| Formula | Method | Remark | Result |
|---|---|---|---|
| Cu7In3 (Cu → Zn substitution at 14 of 28 Cu sites) | r2SCAN | it fails the test of stability | excess volume relative to the pure elements -4.71 %; formation enthalpy ΔHf -0.00653 eV/atom; energy relative to competing phases 0.072 eV/atom |
| NiSb | r2SCAN | - | excess volume relative to the pure elements -18.71 %; formation enthalpy ΔHf -49.20 kJ/mol; energy relative to competing phases -17.42 kJ/mol |